Computed values

Y2ScRh4Ge3 (P-4m2) by r2SCAN meta-GGA -> Y 4d projected DOS at the Fermi level (states/eV per Y atom) 0.63, Sc 3d projected DOS at the Fermi level (states/eV per Sc atom) 0.60, Rh 4d projected DOS at the Fermi level (states/eV per Rh atom) 0.36, Ge 4s projected DOS at the Fermi level (states/eV per Ge atom) 0.035, Ge 4p projected DOS at the Fermi level (states/eV per Ge atom) 0.38
Ca-Y-Bi compound CaY$_{5}$Bi$_{6}$ (C2/m) by r2SCAN+rVV10 -> unscreened plasma energy of the conduction electrons 2.73 eV, lowest plasmon frequency 14.51 eV, onset of interband transitions 0.44 eV, solar energy absorption of an opaque layer 61 %, light transmittance τ$_{v}$ of a 10 nm layer 42 %, width of the energy range where the principal components of Re ε differ in sign 0.00 eV
Y-Pd-In compound Y$_{4}$Pd$_{12}$In (Im$\bar{3}$m) by r2SCAN meta-GGA -> shear elastic modulus 29.2 GPa, Young's modulus of elasticity 81.7 GPa, Poisson's ratio 0.40, mass density 9.47 g/cc, bulk modulus B 134 GPa, elastic anisotropy (universal index) 0.01
Co$_{2}$FeAl(100)/CuTe(001) stack by r2SCAN+rVV10 -> work of separation 1.71 J m-2, shortest nearest-neighbor distance across the interface 2.42 Å, interfacial contact potential -0.49 eV